Computed values

1. BiAl₂Sc₅ [I4/mcm]: DFT (r2SCAN) unscreened plasma energy of the conduction electrons 1.88 eV, minimum unscreened plasma energy over polarizations 1.82 eV, energy of the lowest-lying plasmon 14.17 eV, plasmonic quality factor −ε_1/ε_2 at 633 nm 0.14, absorptance averaged over the solar spectrum in the opaque limit 47 %, visible transmittance T_vis at a film thickness of 10 nm 36 %
2. Bi₂Zr₈S [C2/m]: DFT (r2SCAN) unscreened plasma energy of the conduction electrons 2.42 eV, minimum unscreened plasma energy over polarizations 1.81 eV, energy of the lowest-lying plasmon 16.97 eV, absorptance averaged over the solar spectrum in the opaque limit 46 %, visible transmittance T_vis at a film thickness of 10 nm 23 %, bandwidth of hyperbolic dispersion 0.00 eV
3. Ag₅SF₄ [I4/m]: DFT (r2SCAN) unscreened plasma energy of the conduction electrons 1.93 eV, minimum unscreened plasma energy over polarizations 1.20 eV, energy of the lowest-lying plasmon 1.22 eV, optical transparency window width ΔE above the plasmon 0.00 eV, absorptance averaged over the solar spectrum in the opaque limit 77 %, visible transmittance T_vis at a film thickness of 10 nm 81 %
4. CuRh₆Sc₅ [Immm]: DFT (r2SCAN) unscreened plasma energy of the conduction electrons 4.39 eV, minimum unscreened plasma energy over polarizations 4.01 eV, energy of the lowest-lying plasmon 10.68 eV, plasmonic quality factor −ε_1/ε_2 at 633 nm 0.26, absorptance averaged over the solar spectrum in the opaque limit 42 %, visible transmittance T_vis at a film thickness of 10 nm 33 %
5. InNb₃ [P4/mmm]: DFT (r2SCAN) unscreened plasma energy of the conduction electrons 3.96 eV, minimum unscreened plasma energy over polarizations 3.52 eV, energy of the lowest-lying plasmon 18.75 eV, plasmonic quality factor −ε_1/ε_2 at 633 nm 0.04, absorptance averaged over the solar spectrum in the opaque limit 39 %, visible transmittance T_vis at a film thickness of 10 nm 17 %
6. SnCu₂ [Fd3̄m]: DFT (r2SCAN) unscreened plasma energy of the conduction electrons 7.36 eV, energy of the lowest-lying plasmon 14.41 eV, plasmonic quality factor −ε_1/ε_2 at 633 nm 0.73, absorptance averaged over the solar spectrum in the opaque limit 25 %, visible transmittance T_vis at a film thickness of 10 nm 15 %, mean imaginary part of the interband dielectric function from 800 to 2500 nm 42
7. CoTmSi₂ [Cmcm]: DFT (r2SCAN) unscreened plasma energy of the conduction electrons 4.87 eV, minimum unscreened plasma energy over polarizations 2.84 eV, energy of the lowest-lying plasmon 17.76 eV, absorptance averaged over the solar spectrum in the opaque limit 46 %, visible transmittance T_vis at a film thickness of 10 nm 38 %, bandwidth of hyperbolic dispersion 0.00 eV
8. Ir₅La₂P₂ [P4/mmm]: DFT (r2SCAN) unscreened plasma energy of the conduction electrons 3.30 eV, minimum unscreened plasma energy over polarizations 1.97 eV, energy of the lowest-lying plasmon 16.14 eV, plasmonic quality factor −ε_1/ε_2 at 633 nm 0.05, absorptance averaged over the solar spectrum in the opaque limit 42 %, visible transmittance T_vis at a film thickness of 10 nm 22 %